rhombohedral Na₃AuS₂ (space group R3̄c) by HSE06 -> unit cell volume (hexagonal axes, 36 atoms) 847.1 Å³
triclinic Ta₁₀NiIr (space group P1̄) by PET-OMat-S (machine-learned potential) -> unit cell volume (12 atoms) 207.9 Å³
orthorhombic CoCu₂Al₃ (space group Fmm2) by PBEsol -> unit cell volume 320.3 Å³, number of atoms in the cell 24, volume per atom 13.35 Å³
2H-AuAlO₂ by PBEsol -> unit cell volume 88.55 Å³, number of formula units Z 2, volume per atom 11.07 Å³
cubic NbRu₂In (space group Fm3̄m) by PBEsol -> unit cell volume 250.6 Å³, number of formula units Z 4
α-Ge by GFN1-xTB (tight binding) -> unit cell volume (8 atoms) 195.1 Å³, volume per atom 24.38 Å³
tetragonal NaScZr₂O₆ (space group I4̄2m) by MACE-MPA-0 (machine-learned potential) -> unit cell volume (Z = 2) 261.0 Å³
TaAs (space group I41md) by TM -> unit cell volume (8 atoms) 136.7 Å³
Nb3Se4 (space group P63/m) by r2SCAN -> unit cell volume (14 atoms) 308.3 Å³
cubic IrRhCdPb (space group F4̄3m) by rSCAN -> unit cell volume (Z = 4) 278.4 Å³
trigonal RhNi₂Al₃ (space group P3̄m1) by RPBE -> unit cell volume 77.76 Å³, number of formula units Z 1
tetragonal Mg₂PtAg (space group P4/mmm) by PBEsol -> unit cell volume 66.17 Å³, number of formula units Z 1
TiPdGe (space group P-62m) by PET-OMAD-S (machine-learned potential) -> unit cell volume (9 atoms) 137.1 Å³
tetragonal ordered KTa₀.₅Nb₀.₅O₃ (space group P4/mmm) by MACE-MPA-0 (machine-learned potential) -> unit cell volume (10 atoms) 132.2 Å³, volume per atom 13.22 Å³
hexagonal Zn₇O₆S (space group P6₃) by r2SCAN -> unit cell volume (28 atoms) 354.8 Å³, volume per atom 12.67 Å³
orthorhombic K₂CuI (space group Cmcm) by LDA -> unit cell volume 566.3 Å³, number of atoms in the cell 16, volume per atom 35.40 Å³
orthorhombic FePdNi (space group Imm2) by MACE-MPA-0 (machine-learned potential) -> unit cell volume 78.20 Å³, number of atoms in the cell 6
Ti2Re2Rh2AlSi2 (space group I4/mmm) by r2SCAN -> unit cell volume 250.6 Å³, number of atoms in the cell 18
Zr2Ti2PbSb (space group I4mm) by r2SCAN -> unit cell volume (Z = 2) 253.2 Å³, volume per atom 21.10 Å³
orthorhombic CeRuC₂ (space group Cmcm) by r2SCAN -> unit cell volume 213.9 Å³, number of atoms in the cell 16, volume per atom 13.37 Å³
cubic SrNi₄P₁₂ (space group Im3̄) by r2SCAN -> unit cell volume (Z = 2) 496.4 Å³
monoclinic Cu₂SnBr₆ (space group Cm) by r²SCAN+rVV10 -> unit cell volume (18 atoms) 489.2 Å³
CaNiN2 (space group Ibam) by r2SCAN -> unit cell volume 780.0 Å³, number of atoms in the cell 48
Ba2BeP2 (space group Ibam) by r²SCAN+rVV10 -> unit cell volume 528.8 Å³, number of atoms in the cell 20